First-principles data

- BaCu(CO3)F2 [Pbcm]: r²SCAN energy above hull 0.0 meV/atom, cohesive energy 5.30 eV/atom, density 4.98 g/cm³
- C15H11BrO2S [P-1, no. 2]: r²SCAN+rVV10 bulk over shear modulus 2.95, longitudinal sound speed 3.20 km/s, transverse sound speed 1.55 km/s, mean sound speed 1.74 km/s, Debye temperature 237 K, minimum lattice thermal conductivity 0.73 W/(m K)
- sodium orthotitanate (Na4TiO4) [P-1, no. 2], p-type transport: HSE06 with spin–orbit coupling (remark: The holes are so heavy that they may hop rather than move in bands, which the calculation assumes) Seebeck coefficient at 600 K (doping 1e+18 per cm³) 879 μV/K, Seebeck coefficient at 600 K (doping 1e+19 per cm³) 681 μV/K, Seebeck coefficient at 600 K (doping 1e+20 per cm³) 483 μV/K, Seebeck coefficient at 600 K (doping 1e+21 per cm³) 286 μV/K
- ScFe4Ru [F-43m, no. 216]: r²SCAN net magnetic moment 1.87 μB/atom
- amorphous Sn52Ga20W19Zn9 oxide: r²SCAN with HSE06's shift (remark: a learned potential made the glass) theoretical Tauc gap 3.433 eV, refractive index at 633 nm 2.021
- Cs3SrNp2O9 [P3m1, no. 156]: r²SCAN+U net magnetic moment 0.07 μB/atom
- MgAl4S7 [Pmn2_1, no. 31]: r²SCAN elastic constant (C11) 71.9 GPa, elastic constant (C12) 12.8 GPa, elastic constant (C13) 12.2 GPa, elastic constant (C22) 64.1 GPa, elastic constant (C23) 0.8 GPa, elastic constant (C33) 60.4 GPa
- ordered Rb0.5Li0.5NbO2 [P-3m1, no. 164]: r²SCAN volume 11.5 Å³/atom